| crystal | symmetry | functional | result |
|---|---|---|---|
| BaSiP2O8 | C2/m | HSE | length of lattice vector a 7.966 Å; lattice constant b 4.954 Å; c-axis lattice parameter 7.665 Å; density 3.912 g/cm³; average nearest-neighbor distance 1.643 Å; lattice parameter β (conventional cell) 94.15 degrees |
| Hg2SiF5 | Cm | r²SCAN+rVV10 | αs (opaque sample) 64 %; width of the hyperbolic region 3.26 eV; average interband dielectric loss factor ε″ over the 800–2500 nm band 0.00 |